Computed values

Bi4SiSe8 (space group F-43m, #216); MS-B86bl; volume of the conventional unit cell 1637 Å³; number of formula units Z 4
HfZr2SSe5 (space group Cm, #8); PET-OMAD-S+D3(BJ) (machine-learned potential); unit cell volume (18 atoms) 400.6 Å³
MgZnO2 (space group Pmmn, #59); BEEF-vdW; unit cell volume (8 atoms) 80.16 Å³
ZrNi4Zn (space group F-43m, #216); DFT (PBEsol); cell volume V (Z = 4) 298.8 Å³
boron subphosphide (space group R-3m, #166); DFT (PBEsol); volume of the unit cell (hexagonal axes, Z = 6) 364.1 Å³
TiNbCN (space group R3m, #160); r2SCAN meta-GGA; unit cell volume (hexagonal axes, Z = 3) 125.2 Å³
HfFe6Ge4Si2 (space group P6/mmm, #191); r2SCAN meta-GGA; volume of the conventional unit cell 173.5 Å³; number of formula units Z 1
Na2LaGe4 (space group Immm); r2SCAN meta-GGA; unit-cell volume 337.3 Å³; number of atoms in the cell 14
copper(I) fluoride (space group F-43m, #216); r2SCAN+D3; volume of the conventional unit cell 107.7 Å³; number of atoms in the cell 8
ZnCdP4 (space group Pc); PET-OMat-S (machine-learned potential); volume of the conventional unit cell 264.2 Å³; number of formula units Z 2
CsGeI3 (space group R3m); DFT (PBEsol); conventional cell volume (hexagonal axes, Z = 3) 608.7 Å³
La3Ga (space group Pm-3m, #221); r2SCAN meta-GGA; unit-cell volume 120.2 Å³; number of formula units Z 1; volume per atom 30.05 Å³
Si4C3Ge (space group Pmm2, #25); PET-MAD-S 1.6 (machine-learned potential); unit cell volume 98.75 Å³; number of atoms in the cell 8
Ba2Zn2GaGe (space group P-6m2, #187); r2SCAN meta-GGA; volume of the unit cell 169.0 Å³; number of formula units Z 1; volume per atom 28.16 Å³
MgCdS2 (space group R-3m, #166); HSE06 hybrid DFT; conventional cell volume (hexagonal axes) 227.2 Å³; number of formula units Z 3
Ge2Se3S (space group C2); r2SCAN+rVV10; cell volume 313.6 Å³; number of formula units Z 2
Cu3Ag3Sn2Sb2 (space group Pm); DFT (PBEsol); unit cell volume 189.1 Å³; number of atoms in the cell 10
barium zincate (space group P4/nmm, #129); DFT-LDA; unit-cell volume 115.1 Å³; number of formula units Z 2
HfSi3C2Ge2 (space group P-4m2); OFR2; unit-cell volume (8 atoms) 120.6 Å³
RbTlCl3 (space group R-3); r2SCAN+rVV10; unit cell volume (hexagonal axes, Z = 6) 963.9 Å³; volume per atom 32.13 Å³
SrPt3In2 (space group P6/mmm, #191); mBEEF; unit cell volume 122.6 Å³; number of formula units Z 1; volume per atom 20.43 Å³
Mn3PtBe (space group R3m, #160); r2SCAN meta-GGA; unit cell volume (hexagonal axes, 15 atoms) 195.9 Å³; volume per atom 13.06 Å³
PtFe (space group R-3m, #166); PET-OMat-S (machine-learned potential); volume of the unit cell (hexagonal axes) 84.39 Å³; number of atoms in the cell 6
La2ScAlO6 (space group C2/m, #12); MACE-MPA-0 (machine-learned potential); volume of the conventional unit cell 245.2 Å³; number of formula units Z 2; volume per atom 12.26 Å³
CsMg2Cd2As3 (space group Pmmm, #47); DFT (PBEsol); volume of the unit cell 212.4 Å³; number of formula units Z 1; volume per atom 26.55 Å³
BaSrZn2Si2 (space group P-3m1, #164); r2SCAN meta-GGA; unit-cell volume 151.9 Å³; number of atoms in the cell 6; volume per atom 25.32 Å³
Pb2NbSnO6 (space group P4/mmm); DFT-LDA; unit cell volume 134.3 Å³; number of atoms in the cell 10
CrB-type HfAl (space group Cmcm, #63); r2SCAN meta-GGA; cell volume V (Z = 4) 150.3 Å³
D022 titanium trialuminide; BEEF-vdW; volume of the conventional unit cell (Z = 2) 126.7 Å³
La2CuAl (space group P4/mmm, #123); DFT (PBE); cell volume V (Z = 1) 104.0 Å³
zirconium germanate (space group I-4m2, #119); PET-OMat-S (machine-learned potential); volume of the unit cell 153.9 Å³; number of atoms in the cell 12
TiVW (space group I4mm, #107); r2SCAN+rVV10; volume of the unit cell (Z = 2) 90.94 Å³